First-principles data

Formula  Space group  Case  Functional  Result
HfFeP  Pnma  -  DFT-r2SCAN  states at Fermi level with spin-orbit coupling 0.39 per eV per atom; cohesive energy with spin-orbit coupling 5.63 eV/atom
weberite-type La3TaO7  Cmcm  electrons  HSE06 + SOC  Seebeck coefficient at 300 K (doping 1e+18 per cm³) -614 μV/K; Seebeck coefficient at 300 K (doping 1e+19 per cm³) -417 μV/K; Seebeck coefficient at 300 K (doping 1e+20 per cm³) -229 μV/K; Seebeck coefficient at 300 K (doping 1e+21 per cm³) -60 μV/K
ordered Mg0.25Hg0.25Zn0.5Te  P3m1  ε_biax = -1% in the (0001) plane  PBE0  theoretical smallest direct gap 1.961 eV; energy relative to the unstrained cell 1.666 meV/atom; mean in-plane stress, positive in tension -0.852 GPa
ClF3GeSn  P213  -  r2SCAN+rVV10  hole self-trapping energy 1.14 eV; depth of the self-trapped hole's level 2.65 eV